First-principles data

Within r2SCAN meta-GGA, B2C3Th7 (space group Pm, monoclinic) is found to have a volume of the conventional unit cell of 262.0 Å³ and a number of atoms in the cell of 12.
Within MACE-MPA-0 (machine-learned potential), AlIr2Zn (space group P42/mmc, tetragonal) is found to have a volume of the conventional unit cell of 219.7 Å³ and a number of atoms in the cell of 16.
LaBiFe2O6 (space group Pmc21) was studied in r2SCAN meta-GGA, where its volume of the conventional unit cell equals 241.4 Å³ and its number of formula units Z equals 2.
Ge5Ta3 (space group P4/mmm, tetragonal) was studied in DFT (PBEsol), where its volume of the conventional unit cell equals 132.3 Å³, its number of atoms in the cell equals 8 and its volume per atom equals 16.54 Å³.
Within DFT (PBE), BaSrTi2O6 (space group Imm2) is found to have a volume of the conventional unit cell of 258.9 Å³, a number of atoms in the cell of 20 and a volume per atom of 12.95 Å³.
Within PET-OMAD-S (machine-learned potential), alpha-GeTe is found to have a volume of the conventional unit cell (hexagonal axes, 6 atoms) of 156.6 Å³.
Cu3Pd3Sn2 (space group R3m, rhombohedral) was studied in DFT (PBEsol), where its volume of the conventional unit cell (hexagonal axes, 24 atoms) equals 357.0 Å³.
Ag2Pd3Zn (space group P4/mmm, tetragonal) was studied in HSE06 hybrid DFT, where its volume of the conventional unit cell (Z = 1) equals 93.47 Å³ and its volume per atom equals 15.58 Å³.
Within DFT (PBEsol), HfFeRhIn (space group F-43m) is found to have a volume of the conventional unit cell of 246.8 Å³ and a number of atoms in the cell of 16.
AcClO4W (space group C2/m, monoclinic) was studied in r2SCAN meta-GGA, where its volume of the conventional unit cell equals 593.3 Å³, its number of formula units Z equals 4 and its volume per atom equals 21.19 Å³.
RbMgBi (space group P4/nmm) was studied in HSE06 hybrid DFT, where its volume of the conventional unit cell (6 atoms) equals 216.5 Å³.
Within HSE06 hybrid DFT, AlNiY (space group P-62m, hexagonal) is found to have a volume of the conventional unit cell of 163.0 Å³ and a number of formula units Z of 3.
body-centered tetragonal BLi3N2 was studied in DFT (PBEsol), where its volume of the conventional unit cell equals 439.8 Å³ and its number of atoms in the cell equals 48.
GeLaNi4 (space group Cmmm, orthorhombic) was studied in DFT (PBEsol), where its volume of the conventional unit cell equals 171.0 Å³ and its number of atoms in the cell equals 12.
Cl3CsMo (space group C2/c, monoclinic) was studied in r2SCAN+U, where its volume of the conventional unit cell (20 atoms) equals 634.0 Å³.
Pd3PtSb4Sr2 (space group P-4m2, tetragonal) was studied in r2SCAN meta-GGA, where its volume of the conventional unit cell (10 atoms) equals 234.5 Å³.
B4CaCo (space group Cmmm, orthorhombic) was studied in DFT (PBEsol), where its volume of the conventional unit cell (24 atoms) equals 219.1 Å³.
As3B4N (space group P-43m, cubic) was studied in PET-OMAD-S (machine-learned potential), where its volume of the conventional unit cell equals 91.63 Å³, its number of formula units Z equals 1 and its volume per atom equals 11.45 Å³.
B4Ir5 (space group P63/mmc, hexagonal) was studied in PET-OMAD-S (machine-learned potential), where its volume of the conventional unit cell (Z = 2) equals 197.5 Å³ and its volume per atom equals 10.97 Å³.
Within r2SCAN+rVV10, AgNi2Zn (space group P4/mmm, tetragonal) is found to have a volume of the conventional unit cell of 49.85 Å³ and a number of formula units Z of 1.
Within DFT (PBEsol), Co2Si2Yb (space group Fmmm, orthorhombic) is found to have a volume of the conventional unit cell (Z = 4) of 280.6 Å³.
CdGeK2Se4 (space group I-4, tetragonal) was studied in DFT (PBEsol), where its volume of the conventional unit cell equals 479.2 Å³, its number of atoms in the cell equals 16 and its volume per atom equals 29.95 Å³.
Within r2SCAN meta-GGA, wurtzite HgTe is found to have a volume of the conventional unit cell (4 atoms) of 142.2 Å³.
CeNi5Sn3 (space group Cmcm, orthorhombic) was studied in r2SCAN meta-GGA, where its volume of the conventional unit cell equals 625.3 Å³, its number of formula units Z equals 4 and its volume per atom equals 17.37 Å³.